DFT results

Heusler HoPbPd2
functional: PBEsol, quasi-harmonic to first order, at constant pressure, with the electrons' part, if any
isobaric heat capacity C$_{p}$ at 300 K (PBEsol): 104.8 J/(mol K)

hexagonal Zr$_{5}$Sn$_{3}$N (P6$_{3}$/mcm)
functional: PBEsol, quasi-harmonic to first order, at constant pressure, with the electrons' part, if any
isobaric heat capacity C$_{p}$ at 300 K (PBEsol): 214.2 J/(mol K)

tetragonal CsAgTeBr (P4/nmm)
functional: PBEsol, quasi-harmonic to first order, at constant pressure, with the electrons' part, if any
isobaric heat capacity C$_{p}$ at 300 K (PBEsol): 102.4 J/(mol K)

orthorhombic LaRhGeSi (Cmcm)
functional: PBEsol, quasi-harmonic to first order, at constant pressure
isobaric heat capacity C$_{p}$ at 300 K (PBEsol): 96.0 J/(mol K)

cubic Ni$_{3}$Ga$_{4}$Si$_{3}$ (Im$\bar{3}$m)
functional: PBEsol, quasi-harmonic to first order, at constant pressure, with the electrons' part, if any
isobaric heat capacity C$_{p}$ at 300 K (PBEsol): 241 J/(mol K)

trigonal TlAl$_{2}$AsO$_{6}$ (P312)
functional: PBEsol, quasi-harmonic to first order, at constant pressure, with the electrons' part, if any
isobaric heat capacity C$_{p}$ at 300 K (PBEsol): 179 J/(mol K)

Tl3PbBi (I4mm)
functional: PBEsol, quasi-harmonic to first order, at constant pressure, with the electrons' part, if any
isobaric heat capacity C$_{p}$ at 300 K (PBEsol): 132.5 J/(mol K)

Co2BeSi (Fm-3m)
functional: PBEsol, quasi-harmonic to first order, at constant pressure, with the electrons' part, if any
isobaric heat capacity C$_{p}$ at 300 K (PBEsol): 83.6 J/(mol K)

tetragonal LaRhSi$_{3}$ (I4mm)
functional: PBEsol, quasi-harmonic to first order, at constant pressure, with the electrons' part, if any
isobaric heat capacity C$_{p}$ at 300 K (PBEsol): 115.0 J/(mol K)

inverse perovskite La$_{3}$InN
functional: PBEsol, quasi-harmonic to first order, at constant pressure, with the electrons' part, if any
isobaric heat capacity C$_{p}$ at 300 K (PBEsol): 122.0 J/(mol K)

BaSr4O5 (I4/m)
functional: PBEsol, quasi-harmonic to first order, at constant pressure, with the electrons' part, if any
isobaric heat capacity C$_{p}$ at 300 K (PBEsol): 233 J/(mol K)

L12 hafnium trialuminide (HfAl3) (Pm$\bar{3}$m)
functional: PBEsol, quasi-harmonic to first order, at constant pressure
isobaric heat capacity C$_{p}$ at 300 K (PBEsol): 92.8 J/(mol K)

HoZn (Pm-3m)
functional: PBEsol, quasi-harmonic to first order, at constant pressure
isobaric heat capacity C$_{p}$ at 300 K (PBEsol): 51.0 J/(mol K)

orthorhombic CsTlHfO$_{3}$ (Cmcm)
functional: PBEsol, quasi-harmonic to first order, at constant pressure
isobaric heat capacity C$_{p}$ at 300 K (PBEsol): 131.4 J/(mol K)

tetragonal La$_{4}$ThP$_{3}$S$_{2}$ (I4/mmm)
functional: PBEsol, quasi-harmonic to first order, at constant pressure
isobaric heat capacity C$_{p}$ at 300 K (PBEsol): 239 J/(mol K)

Th3P4-type Th$_{3}$Sb$_{4}$
functional: PBEsol, quasi-harmonic to first order, at constant pressure, with the electrons' part, if any
isobaric heat capacity C$_{p}$ at 300 K (PBEsol): 173.6 J/(mol K)

filled skutterudite LaRu$_{4}$Sb$_{12}$
functional: PBEsol, quasi-harmonic to first order, at constant pressure, with the electrons' part, if any
isobaric heat capacity C$_{p}$ at 300 K (PBEsol): 415 J/(mol K)

cubic KBa$_{7}$ (Im$\bar{3}$m)
functional: PBEsol, quasi-harmonic to first order, at constant pressure, with the electrons' part, if any
isobaric heat capacity C$_{p}$ at 300 K (PBEsol): 209.6 J/(mol K)

orthorhombic CsPbBr$_{2}$Cl (Pnma)
functional: PBEsol, quasi-harmonic to first order, at constant pressure
isobaric heat capacity C$_{p}$ at 300 K (PBEsol): 129.5 J/(mol K)

cubic Cs$_{2}$TlGaF$_{6}$ (Fm$\bar{3}$m)
functional: PBEsol, quasi-harmonic to first order, at constant pressure, with the electrons' part, if any
isobaric heat capacity C$_{p}$ at 300 K (PBEsol): 237 J/(mol K)

δ′-LiAl3 (Pm-3m)
functional: PBEsol, quasi-harmonic to first order, at constant pressure, with the electrons' part, if any
isobaric heat capacity C$_{p}$ at 300 K (PBEsol): 92.4 J/(mol K)

orthorhombic DyPtGa (Pnma)
functional: PBEsol, quasi-harmonic to first order, at constant pressure, with the electrons' part, if any
isobaric heat capacity C$_{p}$ at 300 K (PBEsol): 75.0 J/(mol K)

cubic Pr$_{4}$As$_{3}$ (I$\bar{4}$3d)
functional: PBEsol, quasi-harmonic to first order, at constant pressure, with the electrons' part, if any
isobaric heat capacity C$_{p}$ at 300 K (PBEsol): 176.4 J/(mol K)

perovskite CaPdH3 (Pm-3m)
functional: PBEsol, quasi-harmonic to first order, at constant pressure
isobaric heat capacity C$_{p}$ at 300 K (PBEsol): 75.5 J/(mol K)